DFT results

| compound | symmetry | case | method | remark | result | experiment |
|---|---|---|---|---|---|---|
| Sr2LaFe2O7 | I4/mmm | - | DFT (r2SCAN) | - | volume 12.6 Å³ per atom | - |
| F8 Mn1 Sb1 | Pbam | - | r²SCAN+U+rVV10 | - | volume 12.8 Å³ per atom | - |
| Sb2O2(SO4) | C2 | - | hybrid DFT (HSE06) | - | calculated band-gap energy 4.98 eV | - |
| K2 S1 Se1 Sn1 | Pnma | - | r²SCAN+rVV10 | - | ΔHf -1.09 eV/atom | - |
| B2 F2 O4 Zr1 | Amm2 | - | hybrid DFT (HSE06) | - | calculated band-gap energy 5.20 eV | - |
| CoRuP | P-62m | - | r²SCAN+rVV10 | - | volume 11.5 Å³ per atom | - |
| Li1 Pb3 | Pm-3m | - | DFT (r2SCAN) | - | ρ_calc 9.35 g/cm³; signed distance to the hull of all other phases (positive above) 14 meV atom⁻¹; cohesive energy per atom 2.65 eV/atom; D(EF) 0.57 per eV per atom | - |
| Cd3 Ni4 Si3 | Pm | +2.4% (100) biaxial strain, out-of-plane dimension fixed | DFT-PBEsol | doubtful | E_strained − E_unstrained 15.12 meV atom⁻¹ | - |
| Y2ScGaN4 | R-3m | - | WC | - | calculated band-gap energy 0.52 eV | - |
| Cl5 H9 Si4 | P1 | - | r²SCAN+D4 | - | volume 18.5 Å³ per atom | - |
| Br1 Cd3 I2 P1 | Pm | - | HSE06 with spin-orbit coupling | - | Rashba parameter at the valence band maximum (HSE06) 0.11 eV Å; overall single-axis fraction of the CBM spin texture (HSE06) 71 %; difference between the minimum direct gap and the fundamental gap (HSE06+SOC) 0.00 eV; overall weight of one spin axis in the VB-edge spin texture with the HSE06 hybrid functional 75 %; valley splitting at the valence band maximum (HSE06) 0.000 meV | - |
| La1 Rh1 | Cmcm | - | DFT-PBE | - | ρ_calc 8.39 g/cm³; signed distance to the hull of all other phases (positive above) -35 meV atom⁻¹; cohesive energy per atom 5.69 eV/atom; D(EF) 0.39 per eV per atom | - |
| Lu1 O4 U1 | R-3m | - | hybrid DFT (HSE06) | - | calculated direct band gap 2.83 eV | - |
| Ni1 Pt1 Si4 | R-3m | - | PET-OMat-S (machine-learned potential) | - | VRH shear modulus G 19.69 GPa; Hill-averaged Young's modulus 56.37 GPa; elastic constant C11 161.9 GPa; elastic constant C12 110.7 GPa; elastic constant C13 131.2 GPa; elastic constant C33 164.9 GPa | - |
| Ba2 Cr1 O6 W1 | I4/mmm | - | DFT (r2SCAN) | - | highest magnetic moment on any atom 2.95 Bohr magnetons; magnetization 0.00 T; E(lowest non-FM order) − E(FM) -39 meV per magnetic atom | - |
| half-Heusler GdAuPb | - | - | DFT (r2SCAN) | - | highest magnetic moment on any atom 7.08 Bohr magnetons; magnetization 0.00 T; absolute value of the spin polarization at EF 0.0 %; E(lowest non-FM order) − E(FM) -16 meV per magnetic atom | - |
| TiMoN | I-4m2 | - | DFT-PBEsol | - | lowest zone-centre optic mode frequency (negative when imaginary) 178.0 cm^-1; phonon contribution to the basal-plane electrical resistivity at 300 K 48.64 μΩ·cm; 300 K lattice-scattering resistivity along c 57.03 μΩ·cm; electron-phonon coupling parameter 0.474; electronic mean free path at T = 300 K 3.648 nm | - |
| ZnCN2 | I-42d | - | DFT-PBE | - | ΔHf -0.05 eV/atom | - |
| Zn2NF | Pmc21 | - | hybrid DFT (HSE06) | - | calculated band-gap energy 2.52 eV | Zn2NF (phase not stated): band gap 2.8 eV |
| Al1 Ga2 In2 N5 | Imm2 | +2% (001) biaxial strain, out-of-plane dimension fixed | MACE-MPA-0 (machine-learned potential) | - | E_strained − E_unstrained 9.495 meV atom⁻¹; average in-plane stress (tensile positive) 5.539 GPa | - |
| LiRaF3 | Pm-3m | - | DFT (r2SCAN) | - | ρ_calc 7.12 g/cm³; signed distance to the hull of all other phases (positive above) -24 meV atom⁻¹; cohesive energy per atom 4.87 eV/atom | - |
| Hf2 Mg3 S8 Ta2 | P1 | - | DFT (r2SCAN) | - | total magnetic moment per atom 0.00 μB/atom | - |
| Ca1 In2 Mg1 | Fm-3m | wavelength: 555, thickness: 10 | DFT-PBEsol | - | minimum plasma frequency over polarization directions 5.06 eV; second-highest principal plasma energy divided by the highest 1; reflectance at 555 nm 61 %; −ε′/ε″ (555 nm) 0.80; lightness L* 83; a* value 17 | - |
| K1 Na1 O6 Sb2 | I-42m | - | r²SCAN+rVV10 | - | ρ_calc 5.59 g/cm³; signed distance to the hull of all other phases (positive above) 83 meV atom⁻¹; cohesive energy per atom 4.23 eV/atom | - |
| Cu3 Te12 Zr5 | P-3m1 | - | DFT (r2SCAN) | - | ΔHf -0.81 eV/atom | - |
| O6 Sr2 Te1 Zn1 | C2/m | - | DD-r²SCANH with spin-orbit coupling | - | DD-r²SCANH Eg(min. direct) − Eg(fundamental) 0.00 eV | - |
| BAs, doped with 10^19.73 cm⁻³ Be, grown at 800 °C with anion share 1 | - | - | r²SCAN | an upper limit | log10 of the number of compensating elementary charges per cm³ 12 | - |
| Cl2 Cs1 Ga1 S1 | Immm | - | DFT (r2SCAN) | - | volume 33.8 Å³ per atom | - |
| Se3 Te1 W2 | C2/m | ultrathin sheet, number of layers: 1 | MACE-MPA-0+D3(BJ) (machine-learned potential) | - | cleavage energy 0.50 J m-2 | - |
| Li1 Mo1 O3 | Pnma | wavelength: 633, thickness: 10 | DFT-PBEsol | - | 633 nm reflectivity contrast between light polarizations 32 points; redness minus yellowness (a* − b*) 57 | - |
| AuSbTe | C2/m | - | r²SCAN+rVV10 | - | ρ_calc 9.56 g/cm³; signed distance to the hull of all other phases (positive above) -17 meV atom⁻¹; cohesive energy per atom 3.13 eV/atom; D(EF) 0.30 per eV per atom | - |
| Bi1 Sb1 Se1 Te2 | P2/m | ultrathin sheet, number of layers: 1 | PBE+D3(BJ) | - | harmonic mean of the directional hole effective masses 0.250 m_0 | - |